DFT results

When CsP7 (Pbcm, #57) (at 300 K) is calculated with r2SCAN+rVV10, the frequency ω at which the normalized cumulative κ_L reaches 50% is 98 cm-1 and the frequency ω at which the normalized cumulative κ_L reaches 90% is 260 cm-1.

When SrCaSn2O6 (Pmc21) (at 600 K) is calculated with r²SCAN, the frequency ω at which the normalized cumulative κ_L reaches 50% is 70 cm-1 and the frequency ω at which the normalized cumulative κ_L reaches 90% is 316 cm-1.

When cubic aluminum phosphide (at 300 K) is calculated with r²SCAN, the frequency ω at which the normalized cumulative κ_L reaches 50% is 112 cm-1 and the frequency ω at which the normalized cumulative κ_L reaches 90% is 201 cm-1.

We ran r²SCAN on F5In3O2 (Pnma, #62) (at 300 K) and found that its frequency ω at which the normalized cumulative κ_L reaches 50% is 66 cm-1 and its frequency ω at which the normalized cumulative κ_L reaches 90% is 173 cm-1.

We ran r2SCAN+U on O3-NaCrO2 (R-3m) (at 300 K) and found that its frequency ω at which the normalized cumulative κ_L reaches 50% is 155 cm-1 and its frequency ω at which the normalized cumulative κ_L reaches 90% is 305 cm-1.

We ran r²SCAN on CoNi3Si8 (Pm-3m, #221) (at 300 K) and found that its frequency ω at which the normalized cumulative κ_L reaches 50% is 139 cm-1 and its frequency ω at which the normalized cumulative κ_L reaches 90% is 299 cm-1.

When AsGePZn (R3m, #160) (at 600 K) is calculated with r²SCAN, the frequency ω at which the normalized cumulative κ_L reaches 50% is 55 cm-1 and the frequency ω at which the normalized cumulative κ_L reaches 90% is 107 cm-1.

We ran r2SCAN+rVV10 on Ba2MgP2 (Cmc21, #36) (at 300 K) and found that its frequency ω at which the normalized cumulative κ_L reaches 50% is 44 cm-1 and its frequency ω at which the normalized cumulative κ_L reaches 90% is 164 cm-1.

We ran r²SCAN on GaLiMoRu (F-43m, #216) (at 600 K) and found that its frequency ω at which the normalized cumulative κ_L reaches 50% is 105 cm-1 and its frequency ω at which the normalized cumulative κ_L reaches 90% is 189 cm-1.

We ran r²SCAN on magnesium zirconate (R3c, #161) (at 300 K) and found that its frequency ω at which the normalized cumulative κ_L reaches 50% is 77 cm-1 and its frequency ω at which the normalized cumulative κ_L reaches 90% is 182 cm-1.

We ran r²SCAN on diaspore (aluminum oxyhydroxide) (at 600 K) and found that its frequency ω at which the normalized cumulative κ_L reaches 50% is 199 cm-1 and its frequency ω at which the normalized cumulative κ_L reaches 90% is 453 cm-1.

We ran r2SCAN+rVV10 on AlK2NaP2 (Ibam, #72) (at 300 K) and found that its frequency ω at which the normalized cumulative κ_L reaches 50% is 55 cm-1 and its frequency ω at which the normalized cumulative κ_L reaches 90% is 176 cm-1.

When In3S6Sc (R3, #146) (at 600 K) is calculated with r²SCAN, the frequency ω at which the normalized cumulative κ_L reaches 50% is 41 cm-1 and the frequency ω at which the normalized cumulative κ_L reaches 90% is 110 cm-1.

When Pd4Sb4TiZr2 (I-42m, #121) (at 600 K) is calculated with r²SCAN, the frequency ω at which the normalized cumulative κ_L reaches 50% is 43 cm-1 and the frequency ω at which the normalized cumulative κ_L reaches 90% is 93 cm-1.

When KTe3O6F (R-3) (at 300 K) is calculated with r²SCAN, the frequency ω at which the normalized cumulative κ_L reaches 50% is 37 cm-1 and the frequency ω at which the normalized cumulative κ_L reaches 90% is 200 cm-1.

When BeCdS2 (Pmc21, #26) (at 300 K) is calculated with r²SCAN, the frequency ω at which the normalized cumulative κ_L reaches 50% is 42 cm-1 and the frequency ω at which the normalized cumulative κ_L reaches 90% is 163 cm-1.

We ran r²SCAN on Ba2CuO6W (I4/mmm, #139) (at 600 K) and found that its frequency ω at which the normalized cumulative κ_L reaches 50% is 71 cm-1 and its frequency ω at which the normalized cumulative κ_L reaches 90% is 337 cm-1.

We ran r²SCAN on CdCu2S2SiTe2 (C2, #5) (at 300 K) and found that its frequency ω at which the normalized cumulative κ_L reaches 50% is 27 cm-1 and its frequency ω at which the normalized cumulative κ_L reaches 90% is 50 cm-1.

We ran r²SCAN on dysprosium(III) sulfide (Pnma, #62) (at 600 K) and found that its frequency ω at which the normalized cumulative κ_L reaches 50% is 51 cm-1 and its frequency ω at which the normalized cumulative κ_L reaches 90% is 120 cm-1.

We ran r²SCAN on CF2Gd2 (P-3m1, #164) (at 600 K) and found that its frequency ω at which the normalized cumulative κ_L reaches 50% is 67 cm-1 and its frequency ω at which the normalized cumulative κ_L reaches 90% is 239 cm-1.

We ran r2SCAN+U on MnCrSb2O8 (Cmmm) (at 300 K) and found that its frequency ω at which the normalized cumulative κ_L reaches 50% is 109 cm-1 and its frequency ω at which the normalized cumulative κ_L reaches 90% is 257 cm-1.

We ran r²SCAN on AgCe3GeS7 (P63, #173) (at 300 K) and found that its frequency ω at which the normalized cumulative κ_L reaches 50% is 42 cm-1 and its frequency ω at which the normalized cumulative κ_L reaches 90% is 90 cm-1.

We ran r2SCAN+rVV10 on Ba3P3Sn (P21/c, #14) (at 300 K) and found that its frequency ω at which the normalized cumulative κ_L reaches 50% is 29 cm-1 and its frequency ω at which the normalized cumulative κ_L reaches 90% is 91 cm-1.

When AgCuHgGeS4 (I-4) (at 300 K) is calculated with r²SCAN, the frequency ω at which the normalized cumulative κ_L reaches 50% is 23 cm-1 and the frequency ω at which the normalized cumulative κ_L reaches 90% is 97 cm-1.

We ran r²SCAN on Al4As2O9 (Pbam) (at 300 K) and found that its frequency ω at which the normalized cumulative κ_L reaches 50% is 80 cm-1 and its frequency ω at which the normalized cumulative κ_L reaches 90% is 242 cm-1.

When BiIrMg2O8 (Cmmm, #65) (at 600 K) is calculated with r²SCAN, the frequency ω at which the normalized cumulative κ_L reaches 50% is 66 cm-1 and the frequency ω at which the normalized cumulative κ_L reaches 90% is 175 cm-1.

When gadolinium aluminate (R-3c, #167) (at 300 K) is calculated with r²SCAN, the frequency ω at which the normalized cumulative κ_L reaches 50% is 100 cm-1 and the frequency ω at which the normalized cumulative κ_L reaches 90% is 492 cm-1.

We ran r2SCAN+U+rVV10 on molybdenum tribromide (P63/mcm, #193) (at 300 K) and found that its frequency ω at which the normalized cumulative κ_L reaches 50% is 48 cm-1 and its frequency ω at which the normalized cumulative κ_L reaches 90% is 217 cm-1.

When GdGeKS4 (P21, #4) (at 600 K) is calculated with r2SCAN+rVV10, the frequency ω at which the normalized cumulative κ_L reaches 50% is 32 cm-1 and the frequency ω at which the normalized cumulative κ_L reaches 90% is 100 cm-1.

When P2RbS7V (C2, #5) (at 600 K) is calculated with r2SCAN+rVV10, the frequency ω at which the normalized cumulative κ_L reaches 50% is 54 cm-1 and the frequency ω at which the normalized cumulative κ_L reaches 90% is 259 cm-1.

When BiRuTe (P21/c) (at 300 K) is calculated with r²SCAN, the frequency ω at which the normalized cumulative κ_L reaches 50% is 46 cm-1 and the frequency ω at which the normalized cumulative κ_L reaches 90% is 91 cm-1.

We ran r2SCAN+U on Cs2VF4 (I4/mmm) (at 300 K) and found that its frequency ω at which the normalized cumulative κ_L reaches 50% is 36 cm-1 and its frequency ω at which the normalized cumulative κ_L reaches 90% is 227 cm-1.